DFT (r2SCAN) predicts that La2Zn3InAl4 [P-4m2] has a plasma frequency of 3.80 eV, a rms Fermi velocity of 7.06 ×10⁵ m/s, a resistivity times mean free path of 26.0 ×10⁻¹⁶ Ω m², a lowest plasma frequency of 2.89 eV, a highest plasma frequency of 4.19 eV and a resistivity times mean free path along best axis of 22.9 ×10⁻¹⁶ Ω m². r2SCAN+U gives K2AgPuCl8 [P-1] a calculated least direct gap of 0.70 eV and a calculated band gap with spin-orbit coupling of 0.62 eV. r2SCAN+rVV10 with HSE06 band edges gives Sb substituting for Ge (SbGe) in ordered CdGeAs1.5P0.5 [C2] (in the growth environment that most promotes this defect) a formation energy with Fermi level in mid gap of 0.77 eV. MACE-MPA-0 (machine-learned potential) predicts that CdZn2Te3 [P3m1] has an energy of formation of -0.48 eV/atom. DFT (r2SCAN) gives Y2Sc2AlN5 [R-3m] an energy of formation of -1.82 eV/atom. DFT (r2SCAN) predicts that ScCoNiIn [F-43m] has a colour CIELAB (L*) of 77, a colour CIELAB (a*) of -4, a colour CIELAB (b*) of 10 and a colour CIELAB (C*) of 11. r2SCAN+U predicts that Ca3MgFe2(CO3)6 [P-1] has a net moment of 0.00 μB/atom. DFT (LDA) gives SrLaCo [Cmcm] a calculated band gap of 0.00 eV.